Computed values

Q: What does r2SCAN+rVV10 give for Sr3BiN in Pm-3m (at 600 K)?
A: The phonon frequency at 50% of cumulative κ_lat (grain size 100 nm) is 74 cm^-1 and the phonon frequency at 90% of cumulative κ_lat (grain size 100 nm) is 296 cm^-1.

Q: What does r²SCAN give for LaAlO3 (lanthanum aluminum oxide) in Imma (temp. 300 K)?
A: The phonon frequency at 50% of cumulative κ_lat (grain size 100 nm) is 234 cm^-1 and the phonon frequency at 90% of cumulative κ_lat (grain size 100 nm) is 476 cm^-1.

Task: estimate the r²SCAN result for half-Heusler ScNiBi in F-43m (at 300 K).
Answer: phonon frequency at 50% of cumulative κ_lat (grain size 100 nm) 73 cm^-1 and phonon frequency at 90% of cumulative κ_lat (grain size 100 nm) 106 cm^-1

Q: What does r2SCAN+rVV10 give for Y3BiS6 in R-3 (at 600 K)?
A: The phonon frequency at 50% of cumulative κ_lat (grain size 100 nm) is 39 cm^-1 and the phonon frequency at 90% of cumulative κ_lat (grain size 100 nm) is 130 cm^-1.

Task: estimate the r²SCAN result for In1 P1 S4 in I-4 (temp. 600 K).
Answer: phonon frequency at 50% of cumulative κ_lat (grain size 100 nm) 43 cm^-1 and phonon frequency at 90% of cumulative κ_lat (grain size 100 nm) 67 cm^-1

Task: estimate the r²SCAN result for monoclinic NaSbS2 in C2/c (at 300 K).
Answer: phonon frequency at 50% of cumulative κ_lat (grain size 100 nm) 44 cm^-1 and phonon frequency at 90% of cumulative κ_lat (grain size 100 nm) 193 cm^-1

Task: estimate the r²SCAN result for Au1 Ba2 O6 Sc1 in Fm-3m (temp. 300 K).
Answer: phonon frequency at 50% of cumulative κ_lat (grain size 100 nm) 84 cm^-1 and phonon frequency at 90% of cumulative κ_lat (grain size 100 nm) 202 cm^-1

Q: What does r²SCAN give for wadeite-type Rb2SnSi3O9 (temp. 300 K)?
A: The phonon frequency at 50% of cumulative κ_lat (grain size 100 nm) is 61 cm^-1 and the phonon frequency at 90% of cumulative κ_lat (grain size 100 nm) is 280 cm^-1.

Q: What does r2SCAN+U give for NaCoPO4 (sodium cobalt phosphate) in P2_1/c (temp. 300 K)?
A: The phonon frequency at 50% of cumulative κ_lat (grain size 100 nm) is 48 cm^-1.

Q: What does r²SCAN give for CuV3O8 in P-1 (at 600 K)?
A: The phonon frequency at 50% of cumulative κ_lat (grain size 100 nm) is 80 cm^-1 and the phonon frequency at 90% of cumulative κ_lat (grain size 100 nm) is 311 cm^-1.

Q: What does r²SCAN give for PbSb2O6-type calcium metaantimonate (temp. 300 K)?
A: The phonon frequency at 50% of cumulative κ_lat (grain size 100 nm) is 106 cm^-1 and the phonon frequency at 90% of cumulative κ_lat (grain size 100 nm) is 289 cm^-1.

Q: What does r²SCAN give for O5 Si1 Zn2 in Imm2 (temp. 300 K)?
A: The phonon frequency at 50% of cumulative κ_lat (grain size 100 nm) is 58 cm^-1 and the phonon frequency at 90% of cumulative κ_lat (grain size 100 nm) is 138 cm^-1.

Task: estimate the r²SCAN result for Ge1 Hf3 in P4_2/n (temp. 300 K).
Answer: phonon frequency at 50% of cumulative κ_lat (grain size 100 nm) 50 cm^-1 and phonon frequency at 90% of cumulative κ_lat (grain size 100 nm) 106 cm^-1

Q: What does r²SCAN give for Ba2 Hf1 O4 in I4/mmm (temp. 300 K)?
A: The phonon frequency at 50% of cumulative κ_lat (grain size 100 nm) is 97 cm^-1 and the phonon frequency at 90% of cumulative κ_lat (grain size 100 nm) is 327 cm^-1.

Task: estimate the r2SCAN+U result for ZnCo2SbO6 in P1 (at 300 K).
Answer: phonon frequency at 50% of cumulative κ_lat (grain size 100 nm) 81 cm^-1 and phonon frequency at 90% of cumulative κ_lat (grain size 100 nm) 200 cm^-1

Q: What does r²SCAN give for Ba3 O6 Sc2 in I4/mmm (temp. 300 K)?
A: The phonon frequency at 50% of cumulative κ_lat (grain size 100 nm) is 84 cm^-1 and the phonon frequency at 90% of cumulative κ_lat (grain size 100 nm) is 342 cm^-1.

Task: estimate the r²SCAN result for Cu2MgSnSe4 (copper magnesium tin selenide) in I-4 (temp. 300 K).
Answer: phonon frequency at 50% of cumulative κ_lat (grain size 100 nm) 40 cm^-1 and phonon frequency at 90% of cumulative κ_lat (grain size 100 nm) 81 cm^-1

Q: What does r2SCAN+rVV10 give for In4Se3S2 in C2/m (at 300 K)?
A: The phonon frequency at 50% of cumulative κ_lat (grain size 100 nm) is 47 cm^-1 and the phonon frequency at 90% of cumulative κ_lat (grain size 100 nm) is 116 cm^-1.

Q: What does r²SCAN give for Cr3 Rb1 S3 in P6_3/m (temp. 600 K)?
A: The phonon frequency at 50% of cumulative κ_lat (grain size 100 nm) is 99 cm^-1 and the phonon frequency at 90% of cumulative κ_lat (grain size 100 nm) is 197 cm^-1.

Task: estimate the r²SCAN result for Ga4 Mn1 S8 Zn1 in C2 (temp. 300 K).
Answer: phonon frequency at 50% of cumulative κ_lat (grain size 100 nm) 59 cm^-1 and phonon frequency at 90% of cumulative κ_lat (grain size 100 nm) 97 cm^-1

Q: What does r²SCAN give for Ca2P2O7 (dicalcium pyrophosphate) in P2_1/c (temp. 300 K)?
A: The phonon frequency at 50% of cumulative κ_lat (grain size 100 nm) is 66 cm^-1 and the phonon frequency at 90% of cumulative κ_lat (grain size 100 nm) is 255 cm^-1.

Q: What does r2SCAN+U give for Mn1 Ni2 O8 Pt1 in P2/m (temp. 600 K)?
A: The phonon frequency at 50% of cumulative κ_lat (grain size 100 nm) is 108 cm^-1 and the phonon frequency at 90% of cumulative κ_lat (grain size 100 nm) is 288 cm^-1.

Q: What does r²SCAN give for Ag4 Ge1 P10 in R3m (temp. 300 K)?
A: The phonon frequency at 50% of cumulative κ_lat (grain size 100 nm) is 44 cm^-1 and the phonon frequency at 90% of cumulative κ_lat (grain size 100 nm) is 139 cm^-1.

Task: estimate the r²SCAN result for Cu2ZnSiSe3S in Cm (at 600 K).
Answer: phonon frequency at 50% of cumulative κ_lat (grain size 100 nm) 41 cm^-1 and phonon frequency at 90% of cumulative κ_lat (grain size 100 nm) 83 cm^-1

Q: What does r2SCAN+rVV10 give for PaOBr3 (protactinium oxytribromide) in C2/m (temp. 300 K)?
A: The phonon frequency at 50% of cumulative κ_lat (grain size 100 nm) is 102 cm^-1 and the phonon frequency at 90% of cumulative κ_lat (grain size 100 nm) is 495 cm^-1.

Task: estimate the r2SCAN+rVV10 result for GeSe (germanium monoselenide) in R-3m (temp. 300 K).
Answer: phonon frequency at 50% of cumulative κ_lat (grain size 100 nm) 63 cm^-1 and phonon frequency at 90% of cumulative κ_lat (grain size 100 nm) 113 cm^-1

Q: What does r²SCAN give for Ba1 Pt2 S3 in P4_12_12 (temp. 600 K)?
A: The phonon frequency at 50% of cumulative κ_lat (grain size 100 nm) is 51 cm^-1 and the phonon frequency at 90% of cumulative κ_lat (grain size 100 nm) is 375 cm^-1.

Q: What does r2SCAN+U give for Cr1 F4 Sr1 in I4/mcm (temp. 300 K)?
A: The phonon frequency at 50% of cumulative κ_lat (grain size 100 nm) is 65 cm^-1 and the phonon frequency at 90% of cumulative κ_lat (grain size 100 nm) is 205 cm^-1.

Task: estimate the r²SCAN result for Ni1 Pd3 S4 in P4_2/m (temp. 600 K).
Answer: phonon frequency at 50% of cumulative κ_lat (grain size 100 nm) 68 cm^-1 and phonon frequency at 90% of cumulative κ_lat (grain size 100 nm) 134 cm^-1

Task: estimate the r2SCAN+U result for Mn1 O5 Ti2 in Cmcm (temp. 300 K).
Answer: phonon frequency at 50% of cumulative κ_lat (grain size 100 nm) 96 cm^-1 and phonon frequency at 90% of cumulative κ_lat (grain size 100 nm) 346 cm^-1

Q: What does r2SCAN+U give for B2 Mn1 O6 Sr1 in R-3 (temp. 600 K)?
A: The phonon frequency at 50% of cumulative κ_lat (grain size 100 nm) is 93 cm^-1 and the phonon frequency at 90% of cumulative κ_lat (grain size 100 nm) is 377 cm^-1.

Task: estimate the r2SCAN+U result for KCr(SO4)2 in P-3 (at 300 K).
Answer: phonon frequency at 90% of cumulative κ_lat (grain size 100 nm) 366 cm^-1